Task: estimate the DFT (r2SCAN) result for Al2 Ir2 La1 (P4/nmm).
Answer: La 5d partial density of states at the Fermi level per eV per La atom 0.49, La 4f partial density of states at the Fermi level per eV per La atom 0.061, Ir 5d partial density of states at the Fermi level per eV per Ir atom 0.29 and Al 3p partial density of states at the Fermi level per eV per Al atom 0.32

Q: What does DFT (r2SCAN) give for Ge1 Sn1 Sr1 Zn2 (I4mm)?
A: The Sr 4d partial density of states at the Fermi level per eV per Sr atom is 0.17, the Zn 3d partial density of states at the Fermi level per eV per Zn atom is 0.008, the Sn 5s partial density of states at the Fermi level per eV per Sn atom is 0.028, the Sn 5p partial density of states at the Fermi level per eV per Sn atom is 0.25, the Ge 4s partial density of states at the Fermi level per eV per Ge atom is 0.039 and the Ge 4p partial density of states at the Fermi level per eV per Ge atom is 0.20.

Task: estimate the DFT (r2SCAN) result for Y3Rh9B2As (P-3m1).
Answer: Y 4d partial density of states at the Fermi level per eV per Y atom 0.035, Rh 4d partial density of states at the Fermi level per eV per Rh atom 0.92, B 2p partial density of states at the Fermi level per eV per B atom 0.015, As 4s partial density of states at the Fermi level per eV per As atom 0.001 and As 4p partial density of states at the Fermi level per eV per As atom 0.014

Q: What does DFT (r2SCAN) give for Mn1 Nb1 Ti3 (C2/m)?
A: The Ti 3d partial density of states at the Fermi level per eV per Ti atom is 0.90, the Nb 4d partial density of states at the Fermi level per eV per Nb atom is 0.61 and the Mn 3d partial density of states at the Fermi level per eV per Mn atom is 0.69.

Task: estimate the DFT (r2SCAN) result for Ca3 Fe2 Ge4 (C2/m).
Answer: Ca 3d partial density of states at the Fermi level per eV per Ca atom 0.20, Fe 3d partial density of states at the Fermi level per eV per Fe atom 0.61, Ge 4s partial density of states at the Fermi level per eV per Ge atom 0.031 and Ge 4p partial density of states at the Fermi level per eV per Ge atom 0.22

Q: What does DFT (r2SCAN) give for Cu2 Ge2 U1 (I4/mmm)?
A: The U 6d partial density of states at the Fermi level per eV per U atom is 0.31, the U 5f partial density of states at the Fermi level per eV per U atom is 0.95, the Cu 3d partial density of states at the Fermi level per eV per Cu atom is 0.066, the Ge 4s partial density of states at the Fermi level per eV per Ge atom is 0.014 and the Ge 4p partial density of states at the Fermi level per eV per Ge atom is 0.18.

Task: estimate the DFT (r2SCAN) result for Bi1 La2 O5 (P2_1/c).
Answer: La 5d partial density of states at the Fermi level per eV per La atom 0.008, La 4f partial density of states at the Fermi level per eV per La atom 0.003, Bi 6s partial density of states at the Fermi level per eV per Bi atom 0.092, Bi 6p partial density of states at the Fermi level per eV per Bi atom 0.021 and O 2p partial density of states at the Fermi level per eV per O atom 0.060

Q: What does DFT (r2SCAN) give for Os1 P1 Zr1 (Pnma)?
A: The Zr 4d partial density of states at the Fermi level per eV per Zr atom is 0.66, the Os 5d partial density of states at the Fermi level per eV per Os atom is 0.69 and the P 3p partial density of states at the Fermi level per eV per P atom is 0.12.

Task: estimate the DFT (r2SCAN) result for Al2 Ca1 Si2 (P-3m1).
Answer: Ca 3d partial density of states at the Fermi level per eV per Ca atom 0.077, Al 3p partial density of states at the Fermi level per eV per Al atom 0.035 and Si 3p partial density of states at the Fermi level per eV per Si atom 0.097

Q: What does DFT (r2SCAN) give for Ga1 Ni2 Rh1 (I-4m2)?
A: The Ni 3d partial density of states at the Fermi level per eV per Ni atom is 0.77, the Rh 4d partial density of states at the Fermi level per eV per Rh atom is 0.59, the Ga 4s partial density of states at the Fermi level per eV per Ga atom is 0.039 and the Ga 4p partial density of states at the Fermi level per eV per Ga atom is 0.18.

Task: estimate the r²SCAN+rVV10 result for Sr3 Te8 Y4 (C2/m).
Answer: Sr 4d partial density of states at the Fermi level per eV per Sr atom 0.22, Y 4d partial density of states at the Fermi level per eV per Y atom 0.79, Te 5s partial density of states at the Fermi level per eV per Te atom 0.003 and Te 5p partial density of states at the Fermi level per eV per Te atom 0.047

Task: estimate the DFT (r2SCAN) result for Au3 O2 Rb9 (P-3m1).
Answer: Au 5d partial density of states at the Fermi level per eV per Au atom 0.005 and O 2p partial density of states at the Fermi level per eV per O atom 0.11

Task: estimate the DFT (r2SCAN) result for N1 Zr2 (I4_1/amd).
Answer: Zr 4d partial density of states at the Fermi level per eV per Zr atom 0.55 and N 2p partial density of states at the Fermi level per eV per N atom 0.064

Task: estimate the r²SCAN+rVV10 result for Ge2 N1 O1 Sr6 (P2_1/c).
Answer: Sr 4d partial density of states at the Fermi level per eV per Sr atom 0.35, Ge 4s partial density of states at the Fermi level per eV per Ge atom 0.005, Ge 4p partial density of states at the Fermi level per eV per Ge atom 1.75, O 2p partial density of states at the Fermi level per eV per O atom 0.022 and N 2p partial density of states at the Fermi level per eV per N atom 0.099

Q: What does DFT (r2SCAN) give for Al1 Au5 Mg2 (Pbam)?
A: The Au 5d partial density of states at the Fermi level per eV per Au atom is 0.063 and the Al 3p partial density of states at the Fermi level per eV per Al atom is 0.34.

Q: What does DFT (r2SCAN) give for Ba1 Pt9 Y2 (R-3m)?
A: The Ba 5d partial density of states at the Fermi level per eV per Ba atom is 0.40, the Y 4d partial density of states at the Fermi level per eV per Y atom is 0.44 and the Pt 5d partial density of states at the Fermi level per eV per Pt atom is 0.57.

Q: What does DFT (r2SCAN) give for Au1 Dy1 Ni4 (F-43m)?
A: The Dy 5d partial density of states at the Fermi level per eV per Dy atom is 0.44, the Ni 3d partial density of states at the Fermi level per eV per Ni atom is 0.97 and the Au 5d partial density of states at the Fermi level per eV per Au atom is 0.084.

Task: estimate the DFT (r2SCAN) result for Ba3Zn8In3 (Immm).
Answer: Ba 5d partial density of states at the Fermi level per eV per Ba atom 0.98, Zn 3d partial density of states at the Fermi level per eV per Zn atom 0.007, In 5s partial density of states at the Fermi level per eV per In atom 0.080 and In 5p partial density of states at the Fermi level per eV per In atom 0.61

Task: estimate the DFT (r2SCAN) result for Ba1 S2 Se1 Ti1 (C222_1).
Answer: Ba 5d partial density of states at the Fermi level per eV per Ba atom 0.001, Ti 3d partial density of states at the Fermi level per eV per Ti atom 0.012, Se 4p partial density of states at the Fermi level per eV per Se atom 0.020 and S 3p partial density of states at the Fermi level per eV per S atom 0.012

Q: What does DFT (r2SCAN) give for Pd2 Sc1 Si1 (Pnma)?
A: The Sc 3d partial density of states at the Fermi level per eV per Sc atom is 0.64, the Pd 4d partial density of states at the Fermi level per eV per Pd atom is 0.16 and the Si 3p partial density of states at the Fermi level per eV per Si atom is 0.33.

Q: What does DFT (r2SCAN) give for NbVCrMn (F-43m)?
A: The Nb 4d partial density of states at the Fermi level per eV per Nb atom is 0.45, the V 3d partial density of states at the Fermi level per eV per V atom is 0.45, the Cr 3d partial density of states at the Fermi level per eV per Cr atom is 0.52 and the Mn 3d partial density of states at the Fermi level per eV per Mn atom is 0.36.

Task: estimate the DFT (r2SCAN) result for six-layer hexagonal barium ruthenium trioxide.
Answer: Ba 5d partial density of states at the Fermi level per eV per Ba atom 0.024, Ru 4d partial density of states at the Fermi level per eV per Ru atom 0.78 and O 2p partial density of states at the Fermi level per eV per O atom 0.12

Q: What does DFT (r2SCAN) give for Ag9 Sn2 Sr1 (R-3m)?
A: The Sr 4d partial density of states at the Fermi level per eV per Sr atom is 0.39, the Ag 4d partial density of states at the Fermi level per eV per Ag atom is 0.034, the Sn 5s partial density of states at the Fermi level per eV per Sn atom is 0.069 and the Sn 5p partial density of states at the Fermi level per eV per Sn atom is 0.58.

Q: What does DFT (r2SCAN) give for Ca2 Pt4 Sb1 Si3 (P-4m2)?
A: The Ca 3d partial density of states at the Fermi level per eV per Ca atom is 0.30, the Pt 5d partial density of states at the Fermi level per eV per Pt atom is 0.29, the Si 3p partial density of states at the Fermi level per eV per Si atom is 0.42, the Sb 5s partial density of states at the Fermi level per eV per Sb atom is 0.069 and the Sb 5p partial density of states at the Fermi level per eV per Sb atom is 0.24.

Q: What does DFT (r2SCAN) give for FeNiPd6 (P4/mmm)?
A: The Fe 3d partial density of states at the Fermi level per eV per Fe atom is 0.52, the Ni 3d partial density of states at the Fermi level per eV per Ni atom is 1.45 and the Pd 4d partial density of states at the Fermi level per eV per Pd atom is 0.70.

Task: estimate the DFT (r2SCAN) result for C2 Cr2 Fe1 (Cmcm).
Answer: Cr 3d partial density of states at the Fermi level per eV per Cr atom 0.81, Fe 3d partial density of states at the Fermi level per eV per Fe atom 0.96 and C 2p partial density of states at the Fermi level per eV per C atom 0.10

Task: estimate the DFT (r2SCAN) result for Cu3Ga (Pm-3m).
Answer: Cu 3d partial density of states at the Fermi level per eV per Cu atom 0.096, Ga 4s partial density of states at the Fermi level per eV per Ga atom 0.066 and Ga 4p partial density of states at the Fermi level per eV per Ga atom 0.47

Q: What does r²SCAN+rVV10 give for Br8 Cs1 Tl2 Zr1 (P2/m)?
A: The Tl 6s partial density of states at the Fermi level per eV per Tl atom is 0.003, the Tl 6p partial density of states at the Fermi level per eV per Tl atom is 0.003, the Zr 4d partial density of states at the Fermi level per eV per Zr atom is 0.001 and the Br 4p partial density of states at the Fermi level per eV per Br atom is 0.064.

Q: What does DFT (r2SCAN) give for Ag1 Mg6 Rh1 (I4/mmm)?
A: The Rh 4d partial density of states at the Fermi level per eV per Rh atom is 0.43 and the Ag 4d partial density of states at the Fermi level per eV per Ag atom is 0.035.

Q: What does DFT (r2SCAN) give for Cu2 Hf2 In1 (P4/mbm)?
A: The Hf 5d partial density of states at the Fermi level per eV per Hf atom is 0.96, the Cu 3d partial density of states at the Fermi level per eV per Cu atom is 0.15, the In 5s partial density of states at the Fermi level per eV per In atom is 0.017 and the In 5p partial density of states at the Fermi level per eV per In atom is 0.12.

Task: estimate the DFT (r2SCAN) result for Sc3TaMn8 (P1).
Answer: Sc 3d partial density of states at the Fermi level per eV per Sc atom 0.71, Ta 5d partial density of states at the Fermi level per eV per Ta atom 0.99 and Mn 3d partial density of states at the Fermi level per eV per Mn atom 0.55

Task: estimate the r²SCAN+rVV10 result for SnTe5 (C2/m).
Answer: Sn 5s partial density of states at the Fermi level per eV per Sn atom 0.10, Sn 5p partial density of states at the Fermi level per eV per Sn atom 0.012, Te 5s partial density of states at the Fermi level per eV per Te atom 0.017 and Te 5p partial density of states at the Fermi level per eV per Te atom 0.20